Computed values

We ran PBEsol on monoclinic Ni$_{2}$CuSe$_{6}$ [No. 12] (-1% [010] uniaxial strain) and found that its first-shell Cu bond distance (max.) is 2.530 Å and its mean transverse normal strain is 0.390 %.
When triclinic C$_{12}$H$_{12}$Br$_{4}$CuN$_{2}$ [No. 2] (-0.8% (100) biaxial strain) is calculated with r2SCAN+D3(BJ), the first-shell Cu bond distance (max.) is 2.447 Å.
When CuMnO2 [P-1] (-1% uniaxial strain along [100]) is calculated with r2SCAN, the first-shell Cu bond distance (max.) is 1.833 Å and the mean transverse normal strain is 0.267 %.